Simulation summary

crystal	space group	theory	result
Cs3N3Os	P6_3/m, no. 176	r²SCAN+rVV10	electrons per atom (filled shells, Cs 5p) 5.9; band centre from the valence band top (filled shells, Cs 5p) -8.11 eV; electrons per atom (filled shells, Os 5d) 5.4; band centre from the valence band top (filled shells, Os 5d) -3.16 eV; electrons per atom (filled shells, N 2p) 4.1; band centre from the valence band top (filled shells, N 2p) -1.66 eV
BiFrZn	P-6m2, no. 187	r²SCAN+rVV10	electrons per atom (filled shells, Zn 3d) 10; band centre from the Fermi level (filled shells, Zn 3d) -7.25 eV; electrons per atom (filled shells, Bi 6s) 1.9; band centre from the Fermi level (filled shells, Bi 6s) -10.58 eV; electrons per atom (filled shells, Bi 6p) 4.5; band centre from the Fermi level (filled shells, Bi 6p) -1.73 eV
Ru4H3BC12O12	Cm, no. 8	r²SCAN+rVV10	electrons per atom (filled shells, Ru 4d) 7.1; band centre from the valence band top (filled shells, Ru 4d) -2.66 eV; electrons per atom (filled shells, H 1s) 1.0; band centre from the valence band top (filled shells, H 1s) -4.26 eV; electrons per atom (filled shells, B 2p) 2.6; band centre from the valence band top (filled shells, B 2p) -3.43 eV
CaPt3Sn2	P6/mmm	DFT (r2SCAN)	electrons per atom (filled shells, Pt 5d) 9.1; band centre from the Fermi level (filled shells, Pt 5d) -3.67 eV; electrons per atom (filled shells, Sn 5s) 1.4; band centre from the Fermi level (filled shells, Sn 5s) -8.57 eV; electrons per atom (filled shells, Sn 5p) 2.9; band centre from the Fermi level (filled shells, Sn 5p) -4.33 eV
Ba3Sr3ZnIn2	P-62m	DFT (r2SCAN)	electrons per atom (filled shells, Ba 5p) 6.0; band centre from the Fermi level (filled shells, Ba 5p) -14.27 eV; electrons per atom (filled shells, Zn 3d) 10; band centre from the Fermi level (filled shells, Zn 3d) -7.20 eV; electrons per atom (filled shells, In 5s) 1.7; band centre from the Fermi level (filled shells, In 5s) -4.92 eV
C21H16O2S	P1, no. 1	r²SCAN+rVV10	electrons per atom (filled shells, C 2p) 2.8; band centre from the valence band top (filled shells, C 2p) -4.58 eV; electrons per atom (filled shells, H 1s) 0.7; band centre from the valence band top (filled shells, H 1s) -5.37 eV; electrons per atom (filled shells, O 2p) 4.5; band centre from the valence band top (filled shells, O 2p) -4.08 eV
BaHO2Sc	P3_221, no. 154	DFT (r2SCAN)	electrons per atom (filled shells, H 1s) 1.5; band centre from the valence band top (filled shells, H 1s) -1.49 eV
Mg5Pt	Pmma, no. 51	DFT (r2SCAN)	electrons per atom (filled shells, Pt 5d) 9.6; band centre from the Fermi level (filled shells, Pt 5d) -3.60 eV
Zr5SiSb2	I4/mcm	DFT (r2SCAN)	electrons per atom (filled shells, Zr 4d) 3.2; band centre from the Fermi level (filled shells, Zr 4d) -1.91 eV; electrons per atom (filled shells, Si 3p) 2.9; band centre from the Fermi level (filled shells, Si 3p) -3.32 eV; electrons per atom (filled shells, Sb 5s) 1.4; band centre from the Fermi level (filled shells, Sb 5s) -10.31 eV
MgSe3Y2	I4/mmm, no. 139	DFT (r2SCAN)	electrons per atom (filled shells, Y 4d) 2.2; electrons per atom (filled shells, Se 4p) 4.9; band centre from the Fermi level (filled shells, Se 4p) -4.80 eV
InPdSc	P-62m, no. 189	DFT (r2SCAN)	electrons per atom (filled shells, Sc 3d) 1.7; band centre from the Fermi level (filled shells, Sc 3d) -1.90 eV; electrons per atom (filled shells, Pd 4d) 9.3; band centre from the Fermi level (filled shells, Pd 4d) -3.38 eV; electrons per atom (filled shells, In 5s) 1.2; band centre from the Fermi level (filled shells, In 5s) -5.90 eV
BaBiCaO6Sb	P222, no. 16	DFT (r2SCAN)	electrons per atom (filled shells, Ba 5p) 5.9; band centre from the valence band top (filled shells, Ba 5p) -11.45 eV; electrons per atom (filled shells, Bi 6s) 1.7; band centre from the valence band top (filled shells, Bi 6s) -8.17 eV; electrons per atom (filled shells, Bi 6p) 1.3; band centre from the valence band top (filled shells, Bi 6p) -4.40 eV